Computed values

trigonal Pd2In3 (P-3m1, No. 164) was studied in r²SCAN, where its temperature coefficient of resistivity at room temperature equals 0.35 % per K, its ρ(77 K) equals 1.7 micro-ohm cm, its 300 K resistivity of a 8 nm line along the most conductive of the three axes equals 21 micro-ohm cm, its electronic mean free path λ at room temperature weighted by contribution to the current equals 18 nm, its Drude scattering time τ at room temperature equals 17 fs and its electron thermal conductivity ke at room temperature (WF law) equals 84 W/mK. rhombohedral Mg3InGaO6 (R3m, No. 160) was studied in r²SCAN, where its maximum Pockels coefficient r_max equals 1.48 pm/V, its maximum n³r equals 8.46 pm/V and its largest n³r divided by the dielectric constant along the field equals 0.91 pm/V. A film, in (11-20) orientation, of Rb2K2BeAs2 (approximately 8 Å thick, indexed in the ordered unit cell, with Mg on the outermost Be sites) was studied in HISS, where its conduction band minimum below the vacuum level equals 2.33 eV. orthorhombic Sr2PbS3 (Immm, No. 71) was studied in r2SCAN+rVV10, where its b-axis hole effective mass equals 0.19 mₑ, its hole effective mass along [001] equals 2.8 mₑ and its effective mass of holes in the a direction equals 6.4 mₑ. orthorhombic Sc3Ni2Ga9 (Immm, No. 71) was studied in r²SCAN, where its abs. cross section per particle volume (small sphere in water, 400–700 nm) equals 11 μm²/μm³ and its abs. cross section per particle volume (small sphere in water, 700–1350 nm) equals 4.1 μm²/μm³. Within r²SCAN, Ta2CrSi6 (C222) is found to have a free-carrier plasma frequency of 1.74 eV, a r.m.s. Fermi speed of 3.31 ×10⁵ m/s, an electrical resistivity times electron MFP of 56.4 ×10⁻¹⁶ Ω m², a lowest Drude plasma frequency of 1.51 eV, a maximum Drude plasma frequency of 1.92 eV and a ρλ product along the best axis of 47.0 ×10⁻¹⁶ Ω m². monoclinic Ca4RhSb (C2/c, No. 15) was studied in r²SCAN, where its free-carrier plasma frequency equals 1.78 eV, its r.m.s. Fermi speed equals 3.22 ×10⁵ m/s, its electrical resistivity times electron MFP equals 53.0 ×10⁻¹⁶ Ω m², its lowest Drude plasma frequency equals 1.35 eV, its maximum Drude plasma frequency equals 2.09 eV and its ρλ product along the best axis equals 38.8 ×10⁻¹⁶ Ω m². trigonal KSrNpBr6 (P-31c, No. 163) was studied in HSE06, where its calculated energy band gap equals 3.80 eV. Within r²SCAN, monoclinic Sr2InSbO6 (C2/m, No. 12) is found to have a minimum antimony–oxygen bond distance d_min of 1.98 Å, a minimum indium–oxygen bond distance d_min of 2.15 Å and a minimum strontium–oxygen bond distance d_min of 2.50 Å. orthorhombic CoAsS (100) deposited on hexagonal WSe2 (0001), lattice match 2 was studied in r2SCAN+rVV10 with HSE06 band edges, where its valence band offset of CoAsS with respect to WSe2 equals -0.770 eV and its conduction band offset of CoAsS with respect to WSe2 equals -0.402 eV. The (110) surface plane of tetragonal Nb2RhCo (P4/mmm, No. 123) (7.9 Å thick layer) was studied in r2SCAN+rVV10, where its surface energy γ equals 2.83 J/m2. Within r2SCAN, against HSE06's band edges, interstitial O in Al2SbP (I-42d) is found to have an acceptor level above the VBM of 0.76 eV and a depth ΔE of the deepest defect level from the closer of Ec and Ev of 0.86 eV. triclinic TlSeS2 (P1, No. 1) was studied in r2SCAN+rVV10, where its ΔE_hull equals 71 meV atom⁻¹, its cohesive energy equals 2.92 eV per atom, its D_calc equals 5.14 g/cm3 and its formation energy E_f calculated with spin–orbit coupling (SOC) equals -0.080 eV per atom. Within r2SCAN+U shifted to the HSE06 gap, orthorhombic RbSr2CoO4 (Cmcm, No. 63) is found to have a direct absorption onset at α = 1 μm⁻¹ of 3.45 eV, a calculated absorption edge offset above Eg of 0.39 eV, a direct absorption onset at α = 10 μm⁻¹ of 4.27 eV, an α_dir(589 nm) of 0.00 per μm and a theoretical maximum power conversion efficiency of a 0.5 μm thick solar cell from direct absorption of 2.0 %. orthorhombic Ti3CuO (Cmcm, No. 63) was studied in PBEsol, where its D_calc equals 5.83 g/cm3, its decomposition energy ΔEd (compound minus competing phases) equals 15 meV atom⁻¹ and its density of states at the Fermi level equals 0.77 per eV per atom. Within r2SCAN+U, orthorhombic Ba3Cu26O16 (C222, No. 21) (temperature: 300) is found to have a r2SCAN+U BTE 4ph share of heat-carrying phonon scattering at room temperature of 21.7 % and a mean free path at which the normalized cumulative κph reaches 0.5 at room temperature in r²SCAN+U BTE calculations of 8.5 nm.